Simulation summary

Calculations on La3CoAl3Sn2 (P-62m, #189) with r²SCAN yield a states at the Fermi level per eV per atom of its element (La 5d) of 0.57, a states at the Fermi level per eV per atom of its element (La 4f) of 0.048, a states at the Fermi level per eV per atom of its element (Co 3d) of 0.65, a states at the Fermi level per eV per atom of its element (Al 3p) of 0.18, a states at the Fermi level per eV per atom of its element (Sn 5s) of 0.012 and a states at the Fermi level per eV per atom of its element (Sn 5p) of 0.18. Calculations on NbW (Fd-3m, #227) with r²SCAN yield a states at the Fermi level per eV per atom of its element (Nb 4d) of 0.66 and a states at the Fermi level per eV per atom of its element (W 5d) of 0.42. Calculations on BaSr3Zn4 (P4/mmm, #123) with r²SCAN yield a states at the Fermi level per eV per atom of its element (Ba 5d) of 0.86, a states at the Fermi level per eV per atom of its element (Sr 4d) of 0.74 and a states at the Fermi level per eV per atom of its element (Zn 3d) of 0.004. With r²SCAN, we obtain for Sr2MgPt4Zn3 (P-4m2, #115) a states at the Fermi level per eV per atom of its element (Sr 4d) of 0.37, a states at the Fermi level per eV per atom of its element (Pt 5d) of 0.15 and a states at the Fermi level per eV per atom of its element (Zn 3d) of 0.008. With r²SCAN, we obtain for Ca4PtAg3 (P4/mmm, #123) a states at the Fermi level per eV per atom of its element (Ca 3d) of 0.66, a states at the Fermi level per eV per atom of its element (Pt 5d) of 0.095 and a states at the Fermi level per eV per atom of its element (Ag 4d) of 0.028. Calculations on Sc2CuZn (P4/mmm) with r²SCAN yield a states at the Fermi level per eV per atom of its element (Sc 3d) of 0.85, a states at the Fermi level per eV per atom of its element (Cu 3d) of 0.095 and a states at the Fermi level per eV per atom of its element (Zn 3d) of 0.016. With r²SCAN, we obtain for Sc2Rh2Zn15 (R-3m, #166) a states at the Fermi level per eV per atom of its element (Sc 3d) of 0.67, a states at the Fermi level per eV per atom of its element (Rh 4d) of 0.41 and a states at the Fermi level per eV per atom of its element (Zn 3d) of 0.007. Calculations on DyIr2Si2 (P4/nmm) with r²SCAN yield a states at the Fermi level per eV per atom of its element (Dy 5d) of 0.62, a states at the Fermi level per eV per atom of its element (Ir 5d) of 0.35 and a states at the Fermi level per eV per atom of its element (Si 3p) of 0.30.